With PBEsol, we obtain for FeGeN2 (space group P63/mmc) an aggregate shear-wave velocity V_S of 4.207 km/s and a Debye characteristic temperature from elastic data of 646.3 K.

With PET-OMAD-S (machine-learned potential), we obtain for Ta3NbMo2 (space group I4/mmm) (I4/mmm order with 67% unlike pairs) an aggregate shear-wave velocity V_S of 1.736 km/s and a Debye characteristic temperature from elastic data of 228.9 K.

With PET-OMAD-S (machine-learned potential), we obtain for PbSnSi₂CGe₃ (space group Cm, no. 8) an aggregate shear-wave velocity V_S of 2.373 km/s and a Debye characteristic temperature from elastic data of 282.2 K.

With PBEsol, we obtain for NiPt₄Co₃ (space group I4/mmm, no. 139) an aggregate shear-wave velocity V_S of 2.724 km/s and a Debye characteristic temperature from elastic data of 385.6 K.